compound & symmetry & functional & remark & result \\
\hline
MoCo2Ge3 & Pmc21 & r2SCAN & - & Mo 4d partial density of states at the Fermi level per eV per Mo atom 0.95; Co 3d partial density of states at the Fermi level per eV per Co atom 0.48; Ge 4s partial density of states at the Fermi level per eV per Ge atom 0.013; Ge 4p partial density of states at the Fermi level per eV per Ge atom 0.12 \\
CaCrO3 & Pnma & r2SCAN+U & - & ΔE vs. competing phases 47 meV/atom \\
orthorhombic Ho$_{3}$Rh$_{2}$Si$_{3}$ & Cmcm, no. 63 & r2SCAN & - & enthalpy of formation -1.1 eV/atom \\
orthorhombic MoC & Cmcm, no. 63 & PBEsol & - & DOS within ~0.2 eV of E$_{F}$ 0.487 states/eV per atom; mean Fermi velocity ⟨v$_{F}$⟩ 5.920 10⁵ m/s \\
trigonal LaHfSbO$_{6}$ & P$\bar{3}$1c, no. 163 & r2SCAN & - & bulk modulus B$_{0}$ 139 GPa \\
ZrCu4Ag & F-43m & r2SCAN & - & SC transition temperature (mu star = 0.10) 1.8 K; SC transition temperature (mu star = 0.16) 0.50 K \\
amorphous SiO$_{2}$/largely crystalline HfO$_{2}$ with a mixed oxide layer of 50% Mg and 50% Y & - & r2SCAN & a learned potential made the glass & shift in threshold voltage -0.422 V; increase in stack thickness 2.022 Å; formation energy E$_{f}$ per cation (crystalline oxide reference) 0.022 eV \\
Ca(110)/hexagonal GaN(11$\bar{2}$0) junction & - & r2SCAN+rVV10 & - & minimum distance across the interface d$_{min}$ 2.22 Å; potential step due to the interface dipole -1.48 eV \\